Task: estimate the DFT (PBE) result for Li2MgMnPd4 in R-3m (remark: another spin order may be lower).
Answer: magnetic moment 4.50 μB/formula unit

Q: What does r2SCAN meta-GGA give for Ni3Al3Co2 in Pm (remark: another spin order may be lower)?
A: The magnetic moment is 2.93 μB/formula unit.

Q: What does r²SCAN+rVV10 give for Ir2TiO7 in P2?
A: The magnetic moment is 0.00 μB/formula unit.

Q: What does r²SCAN+rVV10 give for Ga2O5Se in Pbcm?
A: The magnetic moment is 0.00 μB/formula unit.

Q: What does DFT (PBE) give for NaRb3Te in Pm-3m?
A: The magnetic moment is 0.00 μB/formula unit.

Task: estimate the WC result for ZrMnZn4 in F-43m.
Answer: magnetic moment 1.04 μB/formula unit

Q: What does r2SCAN meta-GGA give for Sc4W4C7 in R3m?
A: The magnetic moment is 0.00 μB/formula unit.

Task: estimate the r2SCAN meta-GGA result for MoW12Ta3N24 in P-31m.
Answer: magnetic moment 0.00 μB/formula unit